Simulation summary

Calculations on Fe1 Ni2 Pt1 (Pmmm, #47) with EAM (force field) yield a unit cell volume (4 atoms) of 46.15 Å³ and a volume per atom of 11.54 Å³.

Calculations on In1 N1 with LDA yield a unit cell volume (4 atoms) of 61.07 Å³.

Calculations on Pt1 S1 (P42/mmc, #131) with rev-vdW-DF2 yield a unit cell volume (Z = 2) of 75.80 Å³.

Calculations on La1 N1 (Pnma, #62) with r²SCAN+rVV10 yield a unit cell volume of 148.2 Å³, a number of atoms in the cell of 8 and a volume per atom of 18.53 Å³.

Calculations on ordered Mg0.5Cd0.5Se (R-3m, #166) with PBEsol yield a unit cell volume (hexagonal axes) of 256.6 Å³ and a number of atoms in the cell of 12.

Calculations on Ba1 O6 Sr5 (C2/m, #12) with r²SCAN+rVV10 yield a unit cell volume (24 atoms) of 423.4 Å³ and a volume per atom of 17.64 Å³.

Calculations on O4 Pb1 Tl2 (Pnma, #62) with HSE06 yield a unit cell volume (28 atoms) of 412.4 Å³.

Calculations on Pb3 S1 Se1 Te3 Zn2 (Cm, #8) with rev-vdW-DF2 yield a unit cell volume (20 atoms) of 646.8 Å³.

With r²SCAN+D3(BJ), we obtain for Hf1 Pt1 Se6 Sn1 (R3, #146) a unit cell volume (hexagonal axes, Z = 3) of 669.1 Å³.

With PBEsol, we obtain for In2 N1 Sb1 (P-4m2, #115) a unit cell volume of 94.62 Å³ and a number of formula units Z of 1.

Calculations on Ge2 Ir2 Sr1 (I4/mmm, #139) with r²SCAN yield a unit cell volume of 190.4 Å³ and a number of atoms in the cell of 10.

Calculations on As3 Bi1 Cu4 S4 (Pm, #6) with SevenNet-l3i5 (machine-learned potential) yield a unit cell volume (12 atoms) of 250.9 Å³.